formula  space group  method  remark  result
KRbLaYTe4  P2/m  r²SCAN  -  cell volume V (8 atoms) 309.7 Å³
PbTiCl3I3  P3  PBE+D3(BJ)  -  cell volume V (Z = 1) 271.6 Å³
VCrB3  Cmcm  r²SCAN  -  cell volume V 164.2 Å³; number of formula units Z 4
YbNiSi2  Cmcm  r²SCAN  -  cell volume V 255.8 Å³; number of atoms in the cell 16
Sn3Ge2Si9  R3m  PET-OMat-S (machine-learned potential)  -  cell volume V (hexagonal axes, Z = 3) 996.0 Å³
Ti3W  Immm  PET-OMat-S (machine-learned potential)  -  cell volume V 133.9 Å³; number of atoms in the cell 8
Bi2Sb2S3Se3  R3m  PET-OMAD-S+D3(BJ) (machine-learned potential)  -  cell volume V (hexagonal axes) 731.0 Å³; number of atoms in the cell 30; volume per atom 24.37 Å³
TiRh3  Pm-3m  HSE  -  cell volume V (4 atoms) 54.96 Å³; volume per atom 13.74 Å³
C4H6  C2/m  DFT-LDA  -  cell volume V 155.9 Å³; number of formula units Z 2
TlZn3  Immm  GGA-PBEsol  -  cell volume V (Z = 2) 148.1 Å³; volume per atom 18.52 Å³
KSr15MgAl7Nb8O46(O2)  Cm  r²SCAN  -  cell volume V (160 atoms) 1923 Å³
C6N4  P21/c  rev-vdW-DF2  -  cell volume V 301.2 Å³; number of formula units Z 2
Ti4RhIr2  R-3m  r²SCAN  -  cell volume V (hexagonal axes, Z = 3) 340.0 Å³
Ga5PSb4  I-4  PET-OMat-S+D3(BJ) (machine-learned potential)  -  cell volume V 536.1 Å³; number of atoms in the cell 20
Pt3Bi4Te2  P31m  r2SCAN+D4  -  cell volume V (Z = 1) 238.1 Å³
IrPd4Pt19Cu8  Cmmm  r²SCAN  -  cell volume V 919.7 Å³; number of atoms in the cell 64
RbAg3TeSe  P3m1  r²SCAN  -  cell volume V 203.9 Å³; number of atoms in the cell 6; volume per atom 33.98 Å³
Li2CoOSe  Pmc21  r²SCAN  -  cell volume V (Z = 2) 123.4 Å³
Re2S3Se  P3m1  rev-vdW-DF2  -  cell volume V 108.9 Å³; number of formula units Z 1; volume per atom 18.15 Å³
AgMg2GaTe4  I-42m  r²SCAN  -  cell volume V (Z = 2) 515.8 Å³
CoCu3Al4  P4/mmm  GGA-PBEsol  -  cell volume V 99.80 Å³; number of formula units Z 1
Co5Cu7  Cmmm  HSE12s  doubtful  cell volume V (24 atoms) 302.4 Å³
Al2HfF6  P-3m1  HSE06+D3  -  cell volume V 153.7 Å³; number of formula units Z 1
Ti2Ta3WC3  P3m1  HSE  -  cell volume V (Z = 1) 118.3 Å³; volume per atom 13.15 Å³
CuZnScF6  R3  r²SCAN  -  cell volume V (hexagonal axes, Z = 3) 346.7 Å³; volume per atom 12.84 Å³
MgPt4P  P4/mmm  r²SCAN  -  cell volume V 199.6 Å³; number of formula units Z 2
Ca5Mg  P-6m2  PET-OMAD-S (machine-learned potential)  -  cell volume V (6 atoms) 226.1 Å³; volume per atom 37.68 Å³
Zn5S3Se2  C2  optPBE-vdW  -  cell volume V 435.3 Å³; number of formula units Z 2; volume per atom 21.77 Å³
Ca3HfAu4InBi3  P-43m  r²SCAN  -  cell volume V (12 atoms) 312.5 Å³
Co6NiCuB4  Pm  r²SCAN  -  cell volume V 104.0 Å³; number of atoms in the cell 12
BaAlGeF  P4/nmm  GGA-PBEsol  -  cell volume V 171.7 Å³; number of atoms in the cell 8
Sr2MgZn  P4/mmm  HSE  -  cell volume V 135.7 Å³; number of formula units Z 1